First-principles data

Q: What does MACE-MPA-0 (machine-learned potential) give for Yb2SO in P4/mmm, no. 123?
A: The unit cell volume (4 atoms) is 72.07 Å³.

Q: What does EAM (force field) give for PdPt3Mo2 in Pmm2, no. 25?
A: The unit cell volume (6 atoms) is 92.62 Å³ and the volume per atom is 15.44 Å³.

Q: What does r2SCAN give for Ir2Cd2RbKCl12 in C2, no. 5?
A: The unit cell volume (36 atoms) is 1043 Å³.

Task: estimate the rev-vdW-DF2 result for 3R-MoSSe.
Answer: unit cell volume (hexagonal axes, 9 atoms) 171.6 Å³ and volume per atom 19.07 Å³

Q: What does PBEsol give for SrHgO2 in P63/mmc?
A: The unit cell volume (8 atoms) is 158.9 Å³ and the volume per atom is 19.87 Å³.

Q: What does r2SCAN give for TlCu2O2 in Imma?
A: The unit cell volume (20 atoms) is 300.4 Å³.

Q: What does PBE give for CuNb2N in P63/mmc, no. 194?
A: The unit cell volume is 111.0 Å³ and the number of formula units Z is 2.

Task: estimate the r2SCAN result for Th3Zr2Pt5Sn5 in R3m.
Answer: unit cell volume (hexagonal axes) 1096 Å³ and number of formula units Z 3

Task: estimate the HSE06 result for Cs3H2F in I4/mmm, no. 139.
Answer: unit cell volume (12 atoms) 367.7 Å³

Task: estimate the CHGNet 0.3.0 (machine-learned potential) result for Zn2Hg2CdO5 in R3m, no. 160.
Answer: unit cell volume (hexagonal axes) 468.3 Å³, number of formula units Z 3 and volume per atom 15.61 Å³

Task: estimate the vdW-DF3-opt2 result for orthorhombic heptachromium tricarbide.
Answer: unit cell volume (Z = 4) 369.2 Å³

Q: What does HSE06+D3 give for SnMgSb2Br4 in P3m1, no. 156?
A: The unit cell volume (8 atoms) is 242.0 Å³.

Q: What does PET-OMat-S (machine-learned potential) give for C3Si7 in Cm?
A: The unit cell volume (20 atoms) is 275.0 Å³ and the volume per atom is 13.75 Å³.

Q: What does PET-MAD-S 1.6 (machine-learned potential) give for Cu2SrAs2 in I4/mmm, no. 139?
A: The unit cell volume (10 atoms) is 188.9 Å³.

Q: What does PBE+D3(BJ) give for NbMo2WS8 in P-6m2?
A: The unit cell volume (12 atoms) is 211.4 Å³ and the volume per atom is 17.61 Å³.

Q: What does r2SCAN, at 300 K with vibrations give for MnB4 in P21/c?
A: The unit cell volume (20 atoms) is 145.8 Å³ and the volume per atom is 7.290 Å³.